Calculated properties

We ran MACE-MPA-0 (machine-learned potential) on Heusler DyPd2In and found that its unit-cell volume (16 atoms) is 314.9 Å³ and its volume per atom is 19.68 Å³.
When Sn5C (space group No. 156) is calculated with vdW-DF2, the unit-cell volume is 198.1 Å³ and the number of formula units Z is 1.
We ran r2SCAN meta-GGA on AgV2(P2O7)2 (space group No. 2) and found that its unit-cell volume (Z = 1) is 255.6 Å³.
We ran r²SCAN+rVV10 on SrCd5O6 (space group No. 12) and found that its unit-cell volume is 323.1 Å³, its number of atoms in the cell is 24 and its volume per atom is 13.46 Å³.
When Hf2SnO5 (space group No. 62) is calculated with r²SCAN+rVV10, the unit-cell volume (Z = 4) is 415.7 Å³.
When Cs2Mo6Se3S3 (space group No. 174) is calculated with r²SCAN+rVV10, the unit-cell volume is 342.3 Å³, the number of formula units Z is 1 and the volume per atom is 24.45 Å³.
When TlCu2MoCl8 (space group No. 2) is calculated with r²SCAN+U+rVV10, the unit-cell volume is 297.4 Å³ and the number of formula units Z is 1.
When V2MoO7 (space group P213) is calculated with r²SCAN+U, the unit-cell volume is 664.4 Å³ and the number of atoms in the cell is 40.
When VFePt14 (space group P4/mmm) is calculated with r2SCAN meta-GGA, the unit-cell volume (Z = 1) is 239.7 Å³.
When BiAlBr6 (space group No. 2) is calculated with DFT (PBE), the unit-cell volume is 643.0 Å³, the number of atoms in the cell is 16 and the volume per atom is 40.19 Å³.
We ran MACE-MPA-0 (machine-learned potential) on Li6FePb2 (space group No. 189) and found that its unit-cell volume is 175.7 Å³ and its number of formula units Z is 1.
We ran r2SCAN meta-GGA on Ba3RhSe5 (space group No. 2) and found that its unit-cell volume is 1127 Å³ and its number of formula units Z is 4.